{"compound": "La₂PdCuZn₄", "space_group": "No. 38", "method": "PET-MAD-S 1.6 (machine-learned potential)", "cell volume V (Z = 2) [Å³]": 311.1, "volume per atom [Å³]": 19.44}
{"compound": "1T-HfS₂", "space_group": "No. 164", "method": "r2SCAN+rVV10", "cell volume V (3 atoms) [Å³]": 66.74}
{"compound": "LaBi", "space_group": "No. 225", "method": "PBEsol", "cell volume V [Å³]": 282.2, "number of atoms in the cell": 8}
{"compound": "Ba₂CuTe₃", "space_group": "No. 174", "method": "PBEsol", "cell volume V [Å³]": 282.5, "number of atoms in the cell": 6, "volume per atom [Å³]": 47.08}
{"compound": "TaNbC₂", "space_group": "No. 187", "method": "PET-OMAD-S (machine-learned potential)", "cell volume V [Å³]": 155.2, "number of formula units Z": 3}
{"compound": "La₄Sb₃Cl", "space_group": "No. 139", "method": "r2SCAN+rVV10", "cell volume V [Å³]": 525.1, "number of atoms in the cell": 16}
{"compound": "LaB₂O₄F", "space_group": "No. 61", "method": "r2SCAN", "cell volume V (Z = 8) [Å³]": 765.4}
{"compound": "CsRb₃Se₆", "space_group": "No. 8", "method": "PET-MAD-S 1.6 (machine-learned potential)", "cell volume V (20 atoms) [Å³]": 710.3}